DFT results

When B1 Nb2 Ru6 in Fm-3m is calculated with SCAN+rVV10, the unit cell volume is 487.2 Å³ and the number of atoms in the cell is 36.

We ran PBEsol on Al2 Ca1 Zn2 in Fmmm and found that its volume of the unit cell is 373.7 Å³, its number of formula units Z is 4 and its volume per atom is 18.69 Å³.

When Co1 H6 U1 in R-3m is calculated with r2SCAN, the unit cell volume (hexagonal axes) is 186.0 Å³ and the number of formula units Z is 3.

We ran MACE-MPA-0 (machine-learned potential) on Hf4MnFe3 in P4/mmm and found that its cell volume V (8 atoms) is 124.1 Å³.

We ran PBEsol on Ta8 W1 in I4/mmm and found that its unit-cell volume is 314.2 Å³ and its number of atoms in the cell is 18.

When Ga3 Rh1 Sc3 Sn2 in P-62m is calculated with r2SCAN, the volume of the conventional unit cell is 174.7 Å³ and the number of atoms in the cell is 9.

When indium(II) selenide (InSe) in R3m is calculated with LDA, the volume of the conventional unit cell (hexagonal axes) is 338.5 Å³ and the number of formula units Z is 6.

We ran r2SCAN+rVV10 on Cu2ZnIn2S5 in I-42d and found that its unit cell volume is 1649 Å³ and its number of formula units Z is 8.

We ran PBEsol on 4H-barium ruthenium trioxide and found that its unit cell volume is 266.3 Å³ and its number of atoms in the cell is 20.

When C13H10N4Te5 in C2 is calculated with PET-OMAD-S+D3(BJ) (machine-learned potential) (remark: doubtful: it relaxed to a cell whose proportions differ from the given one's by over 8%), the volume of the conventional unit cell (64 atoms) is 871.0 Å³.

We ran SevenNet-l3i5+D3(BJ) (machine-learned potential) on O6 Pb1 Sr2 Ti1 in I4/m and found that its unit cell volume (Z = 2) is 268.7 Å³.

We ran r2SCAN on mercuric tellurite (HgTeO3) in P-1 and found that its unit cell volume (Z = 4) is 317.6 Å³.

When Sc4PSb3 in Cmmm is calculated with r2SCAN, the unit-cell volume is 379.0 Å³ and the number of formula units Z is 2.

When LiZnGaAs2 in P-4m2 is calculated with r2SCAN, the unit cell volume (5 atoms) is 97.30 Å³.

When As1 F6 In1 in R-3 is calculated with r2SCAN+rVV10, the conventional cell volume (hexagonal axes, Z = 3) is 346.3 Å³ and the volume per atom is 14.43 Å³.

We ran r2SCAN+U on cobalt difluoride (CoF2) in Pa-3 and found that its unit-cell volume is 128.9 Å³ and its number of atoms in the cell is 12.

We ran r2SCAN on Al4 N3 P1 in Cm and found that its unit-cell volume (16 atoms) is 201.0 Å³.

When Cu2 Y3 in Cmmm is calculated with r2SCAN, the conventional cell volume (10 atoms) is 241.8 Å³ and the volume per atom is 24.18 Å³.

When La1 Mg1 Pd4 Sc2 in R-3m is calculated with PBEsol, the cell volume V (hexagonal axes, 24 atoms) is 459.2 Å³.

When Al1 Be6 Cu1 Se8 in P-42m is calculated with HSE06, the cell volume V (16 atoms) is 291.2 Å³ and the volume per atom is 18.20 Å³.

When potassium hexafluoroarsenate(V) (KAsF6) in R-3 is calculated with r2SCAN, the unit cell volume (hexagonal axes, Z = 3) is 331.4 Å³.

We ran r2SCAN on SnGe3Si2N8 in R-3m and found that its unit cell volume (hexagonal axes) is 414.5 Å³ and its number of atoms in the cell is 42.

When face-centered cubic platinum is calculated with BLYP, the unit cell volume is 66.82 Å³, the number of atoms in the cell is 4 and the volume per atom is 16.70 Å³.

When BaLaFeO4 in I4mm is calculated with r2SCAN+U, the conventional cell volume (14 atoms) is 202.4 Å³.